Formula  Case  Method  Remark  E$_f$ (q = +1) [eV]  E$_f$ (q = 0) [eV]  E$_f$ (q = -1) [eV]
melt-quenched amorphous Si$_2$N$_2$O  N-on-O antisite defect, average over sites, Fermi level at the valence band maximum, referenced to the N$_2$ and O$_2$ molecules  DFT (r2SCAN)  the same calculation in HSE06 failed its lab check in oxides; a learned potential made the glass  4.93  4.87  5.73